Computed values

Formula, Space group, Theory, Remark, Result
Cu2InAlS4, I-4, r²SCAN + spin-orbit coupling, "The undoped crystal's own electrons and holes change the coefficient by 10 μV/K or more up to 10¹⁸ per cm³ at 900 K, and the second set's often at heavier doping and lower temperature too. Those values hang on the gap, and on giving electrons and holes the same relaxation time. r2SCAN usually makes a gap too narrow. HSE06 gives these bands a gap of 2.06 eV", undoped conductivity over relaxation time (900 K) 0.0082 ×10¹⁸ per Ω m s
Y4Te2SeS4, "C2/m, No. 12", r²SCAN + spin-orbit coupling, -, "undoped conductivity over relaxation time (best conducting, 900 K) 0.0021 ×10¹⁸ per Ω m s; undoped conductivity over relaxation time (second, 900 K) 0.00023 ×10¹⁸ per Ω m s; undoped conductivity over relaxation time (third, 900 K) 0.00013 ×10¹⁸ per Ω m s"
CaSb4Te7, "P-3m1, No. 164", HSE06 + spin-orbit coupling, -, undoped conductivity over relaxation time (300 K) 0.024 ×10¹⁸ per Ω m s; undoped conductivity over relaxation time (600 K) 0.32 ×10¹⁸ per Ω m s; undoped conductivity over relaxation time (900 K) 0.94 ×10¹⁸ per Ω m s
Ba3Ga2Sb4, "C2/m, No. 12", HSE06 + spin-orbit coupling, -, "undoped conductivity over relaxation time (best conducting, 300 K) 44 ×10¹⁸ per Ω m s; undoped conductivity over relaxation time (best conducting, 600 K) 49 ×10¹⁸ per Ω m s; undoped conductivity over relaxation time (best conducting, 900 K) 56 ×10¹⁸ per Ω m s; undoped conductivity over relaxation time (second, 300 K) 25 ×10¹⁸ per Ω m s; undoped conductivity over relaxation time (second, 600 K) 26 ×10¹⁸ per Ω m s; undoped conductivity over relaxation time (second, 900 K) 27 ×10¹⁸ per Ω m s"
As2Te2S, "P-1, No. 2", r²SCAN + spin-orbit coupling, "The undoped crystal's own electrons and holes change the coefficient by 10 μV/K or more up to 10¹⁹ per cm³ at 600 K and up to 10²⁰ at 900 K, and the second set's often at heavier doping and lower temperature too. Those values, of which some even have their sign reversed, hang on the gap, and on giving electrons and holes the same relaxation time. r2SCAN usually makes a gap too narrow. HSE06 gives these bands a gap of 0.74 eV", "undoped conductivity over relaxation time (best conducting, 300 K) 0.0012 ×10¹⁸ per Ω m s; undoped conductivity over relaxation time (best conducting, 600 K) 0.26 ×10¹⁸ per Ω m s; undoped conductivity over relaxation time (best conducting, 900 K) 2.1 ×10¹⁸ per Ω m s; undoped conductivity over relaxation time (second, 300 K) 0.00048 ×10¹⁸ per Ω m s; undoped conductivity over relaxation time (second, 600 K) 0.076 ×10¹⁸ per Ω m s; undoped conductivity over relaxation time (second, 900 K) 0.46 ×10¹⁸ per Ω m s"
In6S7, "P21/m, No. 11", r²SCAN + spin-orbit coupling, "The undoped crystal's own electrons and holes change the coefficient by 10 μV/K or more up to 10¹⁸ per cm³ at 600 K and up to 10¹⁹ at 900 K, and the second set's often at heavier doping and lower temperature too. Those values, of which some even have their sign reversed, hang on the gap, and on giving electrons and holes the same relaxation time. r2SCAN usually makes a gap too narrow. HSE06 gives these bands a gap of 0.81 eV", "undoped conductivity over relaxation time (best conducting, 300 K) 0.00017 ×10¹⁸ per Ω m s; undoped conductivity over relaxation time (best conducting, 600 K) 0.044 ×10¹⁸ per Ω m s; undoped conductivity over relaxation time (best conducting, 900 K) 0.38 ×10¹⁸ per Ω m s; undoped conductivity over relaxation time (second, 300 K) 0.00016 ×10¹⁸ per Ω m s; undoped conductivity over relaxation time (second, 600 K) 0.040 ×10¹⁸ per Ω m s; undoped conductivity over relaxation time (second, 900 K) 0.31 ×10¹⁸ per Ω m s"
ThAl4C4, "I4/m, No. 87", r²SCAN + spin-orbit coupling, "The undoped crystal's own electrons and holes change the coefficient by 10 μV/K or more up to 10¹⁹ per cm³ at 300 K, up to 10²⁰ at 600 K and up to 10²⁰ at 900 K, and the second set's often at heavier doping and lower temperature too. Those values, of which some even have their sign reversed, hang on the gap, and on giving electrons and holes the same relaxation time. r2SCAN usually makes a gap too narrow. HSE06 gives these bands a gap of 0.35 eV", undoped conductivity over relaxation time (300 K) 0.20 ×10¹⁸ per Ω m s; undoped conductivity over relaxation time (600 K) 2.1 ×10¹⁸ per Ω m s; undoped conductivity over relaxation time (900 K) 5.9 ×10¹⁸ per Ω m s
Sr4BiSbO, "I4mm, No. 107", HSE06 + spin-orbit coupling, -, "undoped conductivity over relaxation time (a, 600 K) 8.8e-05 ×10¹⁸ per Ω m s; undoped conductivity over relaxation time (a, 900 K) 0.0059 ×10¹⁸ per Ω m s; undoped conductivity over relaxation time (c, 600 K) 1.7e-05 ×10¹⁸ per Ω m s; undoped conductivity over relaxation time (c, 900 K) 0.0013 ×10¹⁸ per Ω m s"
FePSe, P21/c, r²SCAN + spin-orbit coupling, "The undoped crystal's own electrons and holes change the coefficient by 10 μV/K or more up to 10¹⁸ per cm³ at 300 K, up to 10²⁰ at 600 K and up to 10²⁰ at 900 K, and the second set's often at heavier doping and lower temperature too. Those values, of which some even have their sign reversed, hang on the gap, and on giving electrons and holes the same relaxation time. r2SCAN usually makes a gap too narrow. HSE06 gives these bands a gap of 0.94 eV", undoped conductivity over relaxation time (300 K) 0.0083 ×10¹⁸ per Ω m s; undoped conductivity over relaxation time (600 K) 0.35 ×10¹⁸ per Ω m s; undoped conductivity over relaxation time (900 K) 1.6 ×10¹⁸ per Ω m s
La2N2S, "C2/c, No. 15", HSE06 + spin-orbit coupling, -, "undoped conductivity over relaxation time (best conducting, 600 K) 0.00010 ×10¹⁸ per Ω m s; undoped conductivity over relaxation time (best conducting, 900 K) 0.013 ×10¹⁸ per Ω m s; undoped conductivity over relaxation time (second, 600 K) 5.9e-05 ×10¹⁸ per Ω m s; undoped conductivity over relaxation time (second, 900 K) 0.0069 ×10¹⁸ per Ω m s; undoped conductivity over relaxation time (third, 600 K) 3e-05 ×10¹⁸ per Ω m s; undoped conductivity over relaxation time (third, 900 K) 0.0034 ×10¹⁸ per Ω m s"
Li2BaCd2Ge2, R-3m, r²SCAN + spin-orbit coupling, "The undoped crystal's own electrons and holes change the coefficient by 10 μV/K or more up to 10²¹ per cm³ at 300 K, up to 10²¹ at 600 K and up to 10²¹ at 900 K, and the second set's often at heavier doping and lower temperature too. Those values, of which some even have their sign reversed, hang on the overlap, and on giving electrons and holes the same relaxation time. r2SCAN can close a real gap. HSE06 gives these bands no gap", "undoped conductivity over relaxation time (a, 300 K) 170 ×10¹⁸ per Ω m s; undoped conductivity over relaxation time (a, 600 K) 170 ×10¹⁸ per Ω m s; undoped conductivity over relaxation time (a, 900 K) 170 ×10¹⁸ per Ω m s; undoped conductivity over relaxation time (c, 300 K) 91 ×10¹⁸ per Ω m s; undoped conductivity over relaxation time (c, 600 K) 91 ×10¹⁸ per Ω m s; undoped conductivity over relaxation time (c, 900 K) 92 ×10¹⁸ per Ω m s"
CaCd2As2, "P-3m1, No. 164", HSE06 + spin-orbit coupling, -, "undoped conductivity over relaxation time (a, 600 K) 0.00062 ×10¹⁸ per Ω m s; undoped conductivity over relaxation time (a, 900 K) 0.021 ×10¹⁸ per Ω m s; undoped conductivity over relaxation time (c, 600 K) 0.00036 ×10¹⁸ per Ω m s; undoped conductivity over relaxation time (c, 900 K) 0.011 ×10¹⁸ per Ω m s"
K3BaCu7S6, C2/m, HSE06 + spin-orbit coupling, -, undoped conductivity over relaxation time (600 K) 0.00016 ×10¹⁸ per Ω m s; undoped conductivity over relaxation time (900 K) 0.010 ×10¹⁸ per Ω m s
CaBiO3, "P21/c, No. 14", r²SCAN + spin-orbit coupling, "The undoped crystal's own electrons and holes change the coefficient by 10 μV/K or more up to 10¹⁹ per cm³ at 900 K, and the second set's often at heavier doping and lower temperature too. Those values hang on the gap, and on giving electrons and holes the same relaxation time. r2SCAN usually makes a gap too narrow. HSE06 gives these bands a gap of 1.44 eV", undoped conductivity over relaxation time (600 K) 0.0011 ×10¹⁸ per Ω m s; undoped conductivity over relaxation time (900 K) 0.039 ×10¹⁸ per Ω m s
ordered Ga0.2Al0.8Sb, "Imm2, No. 44", HSE06 + spin-orbit coupling, -, "undoped conductivity over relaxation time (a, 900 K) 0.0023 ×10¹⁸ per Ω m s; undoped conductivity over relaxation time (b, 900 K) 0.0016 ×10¹⁸ per Ω m s; undoped conductivity over relaxation time (c, 900 K) 0.0018 ×10¹⁸ per Ω m s"
Pd3V2S8, P-3m1, HSE06 + spin-orbit coupling, -, undoped conductivity over relaxation time (900 K) 0.00031 ×10¹⁸ per Ω m s
CsGeTaS5, "P-1, No. 2", HSE06 + spin-orbit coupling, -, undoped conductivity over relaxation time (900 K) 0.00039 ×10¹⁸ per Ω m s
chalcopyrite ZnSnN2, -, HSE06 + spin-orbit coupling, -, "undoped conductivity over relaxation time (a, 900 K) 0.0062 ×10¹⁸ per Ω m s; undoped conductivity over relaxation time (c, 900 K) 0.0060 ×10¹⁸ per Ω m s"
ordered Ba1.5Sr0.5NF, "Cm, No. 8", r²SCAN + spin-orbit coupling, "The undoped crystal's own electrons and holes change the coefficient by 10 μV/K or more up to 10¹⁸ per cm³ at 900 K, and the second set's often at heavier doping and lower temperature too. Those values hang on the gap, and on giving electrons and holes the same relaxation time. r2SCAN usually makes a gap too narrow. HSE06 gives these bands a gap of 2.14 eV; The holes are so heavy that they may hop rather than move in bands, which the calculation assumes", "undoped conductivity over relaxation time (best conducting, 900 K) 0.0047 ×10¹⁸ per Ω m s; undoped conductivity over relaxation time (second, 900 K) 0.0043 ×10¹⁸ per Ω m s; undoped conductivity over relaxation time (third, 900 K) 0.0039 ×10¹⁸ per Ω m s"
ordered In0.25Ga0.75N, "P3m1, No. 156", r²SCAN + spin-orbit coupling, "The undoped crystal's own electrons and holes change the coefficient by 10 μV/K or more up to 10¹⁸ per cm³ at 900 K, and the second set's often at heavier doping and lower temperature too. Those values hang on the gap, and on giving electrons and holes the same relaxation time. r2SCAN usually makes a gap too narrow. HSE06 gives these bands a gap of 1.85 eV", "undoped conductivity over relaxation time (a, 600 K) 0.00023 ×10¹⁸ per Ω m s; undoped conductivity over relaxation time (a, 900 K) 0.012 ×10¹⁸ per Ω m s; undoped conductivity over relaxation time (c, 600 K) 0.00022 ×10¹⁸ per Ω m s; undoped conductivity over relaxation time (c, 900 K) 0.011 ×10¹⁸ per Ω m s"
CuBeGaSe3, "Cm, No. 8", r²SCAN + spin-orbit coupling, "The undoped crystal's own electrons and holes change the coefficient by 10 μV/K or more up to 10¹⁸ per cm³ at 900 K, and the second set's often at heavier doping and lower temperature too. Those values hang on the gap, and on giving electrons and holes the same relaxation time. r2SCAN usually makes a gap too narrow. HSE06 gives these bands a gap of 1.78 eV", undoped conductivity over relaxation time (600 K) 0.00031 ×10¹⁸ per Ω m s; undoped conductivity over relaxation time (900 K) 0.016 ×10¹⁸ per Ω m s
K4P3, "Cmcm, No. 63", HSE06 + spin-orbit coupling, -, "undoped conductivity over relaxation time (c, 300 K) 12 ×10¹⁸ per Ω m s; undoped conductivity over relaxation time (c, 600 K) 13 ×10¹⁸ per Ω m s; undoped conductivity over relaxation time (c, 900 K) 15 ×10¹⁸ per Ω m s"
YAgSn2Se4, P2/m, HSE06 + spin-orbit coupling, -, "undoped conductivity over relaxation time (best conducting, 600 K) 0.0021 ×10¹⁸ per Ω m s; undoped conductivity over relaxation time (best conducting, 900 K) 0.082 ×10¹⁸ per Ω m s; undoped conductivity over relaxation time (second, 600 K) 0.0013 ×10¹⁸ per Ω m s; undoped conductivity over relaxation time (second, 900 K) 0.055 ×10¹⁸ per Ω m s; undoped conductivity over relaxation time (third, 600 K) 0.00049 ×10¹⁸ per Ω m s; undoped conductivity over relaxation time (third, 900 K) 0.021 ×10¹⁸ per Ω m s"
SrAs3, C2/m, r²SCAN + spin-orbit coupling, "The undoped crystal's own electrons and holes change the coefficient by 10 μV/K or more up to 10²⁰ per cm³ at 300 K, up to 10²⁰ at 600 K and up to 10²⁰ at 900 K, and the second set's often at heavier doping and lower temperature too. Those values, of which some even have their sign reversed, hang on the overlap, and on giving electrons and holes the same relaxation time. r2SCAN can close a real gap", "undoped conductivity over relaxation time (third, 300 K) 6.1 ×10¹⁸ per Ω m s; undoped conductivity over relaxation time (third, 600 K) 7.9 ×10¹⁸ per Ω m s; undoped conductivity over relaxation time (third, 900 K) 10 ×10¹⁸ per Ω m s"
CdGa4Sb4Se, "R3m, No. 160", r²SCAN + spin-orbit coupling, "The undoped crystal's own electrons and holes change the coefficient by 10 μV/K or more up to 10¹⁸ per cm³ at 600 K and up to 10¹⁹ at 900 K, and the second set's often at heavier doping and lower temperature too. Those values, of which some even have their sign reversed, hang on the gap, and on giving electrons and holes the same relaxation time. r2SCAN usually makes a gap too narrow. HSE06 gives these bands a gap of 0.60 eV", undoped conductivity over relaxation time (300 K) 0.0035 ×10¹⁸ per Ω m s; undoped conductivity over relaxation time (600 K) 0.11 ×10¹⁸ per Ω m s; undoped conductivity over relaxation time (900 K) 0.47 ×10¹⁸ per Ω m s
Ba5SrTe6, "C2/m, No. 12", r²SCAN + spin-orbit coupling, -, "undoped conductivity over relaxation time (best conducting, 900 K) 0.00023 ×10¹⁸ per Ω m s; undoped conductivity over relaxation time (second, 900 K) 0.00023 ×10¹⁸ per Ω m s; undoped conductivity over relaxation time (third, 900 K) 0.00022 ×10¹⁸ per Ω m s"
Ba2Cu2ZrS5, C2/m, r²SCAN + spin-orbit coupling, "The undoped crystal's own electrons and holes change the coefficient by 10 μV/K or more up to 10¹⁹ per cm³ at 600 K and up to 10²⁰ at 900 K, and the second set's often at heavier doping and lower temperature too. Those values, of which some even have their sign reversed, hang on the gap, and on giving electrons and holes the same relaxation time. r2SCAN usually makes a gap too narrow. HSE06 gives these bands a gap of 0.95 eV", "undoped conductivity over relaxation time (third, 300 K) 0.00089 ×10¹⁸ per Ω m s; undoped conductivity over relaxation time (third, 600 K) 0.059 ×10¹⁸ per Ω m s; undoped conductivity over relaxation time (third, 900 K) 0.28 ×10¹⁸ per Ω m s"
Sn3TeSeS, P21/m, r²SCAN + spin-orbit coupling, "The undoped crystal's own electrons and holes change the coefficient by 10 μV/K or more up to 10¹⁹ per cm³ at 600 K and up to 10¹⁹ at 900 K, and the second set's often at heavier doping and lower temperature too. Those values, of which some even have their sign reversed, hang on the gap, and on giving electrons and holes the same relaxation time. r2SCAN usually makes a gap too narrow. HSE06 gives these bands a gap of 0.54 eV", "undoped conductivity over relaxation time (third, 300 K) 0.0011 ×10¹⁸ per Ω m s; undoped conductivity over relaxation time (third, 600 K) 0.13 ×10¹⁸ per Ω m s; undoped conductivity over relaxation time (third, 900 K) 0.79 ×10¹⁸ per Ω m s"
ordered BaAgAs0.5P0.5, "P-6m2, No. 187", r²SCAN + spin-orbit coupling, "The undoped crystal's own electrons and holes change the coefficient by 10 μV/K or more up to 10¹⁸ per cm³ at 600 K and up to 10¹⁹ at 900 K, and the second set's often at heavier doping and lower temperature too. Those values hang on the gap, and on giving electrons and holes the same relaxation time. r2SCAN usually makes a gap too narrow. HSE06 gives these bands a gap of 0.74 eV", "undoped conductivity over relaxation time (a, 300 K) 0.00051 ×10¹⁸ per Ω m s; undoped conductivity over relaxation time (a, 600 K) 0.14 ×10¹⁸ per Ω m s; undoped conductivity over relaxation time (a, 900 K) 1.2 ×10¹⁸ per Ω m s; undoped conductivity over relaxation time (c, 300 K) 0.00012 ×10¹⁸ per Ω m s; undoped conductivity over relaxation time (c, 600 K) 0.026 ×10¹⁸ per Ω m s; undoped conductivity over relaxation time (c, 900 K) 0.18 ×10¹⁸ per Ω m s"
Ag2HgGeSeS3, "Cm, No. 8", HSE06 + spin-orbit coupling, -, undoped conductivity over relaxation time (600 K) 0.00024 ×10¹⁸ per Ω m s; undoped conductivity over relaxation time (900 K) 0.014 ×10¹⁸ per Ω m s
monoclinic Cu2SiS3, -, r²SCAN + spin-orbit coupling, -, undoped conductivity over relaxation time (900 K) 0.00041 ×10¹⁸ per Ω m s